DFT results

Formula; Symmetry; Theory; Volume of the conventional unit cell [Å³]; Number of formula units Z
In4AlAs4Sb; Imm2; DFT-PBEsol; 564.9; 2